Simulation summary

| Formula | Space group | Theory | Electric field gradient Vzz at the Zn site [10²¹ V/m²] | EFG asymmetry parameter η at Zn | Frequency of the uppermost NQR line of zinc-67 [MHz] | CQ(⁶⁷Zn) [MHz] |
|---|---|---|---|---|---|---|
| ZnZr2N3 | R3m | r2SCAN+rVV10 | -7.86 | 0.00 | 6.96 | 23.18 |